First-principles data

When BaZn5(110) surface [Cmcm] (top layer half a layer of Zn, then Ba) is calculated with r²SCAN, the work function φ is 2.6 eV.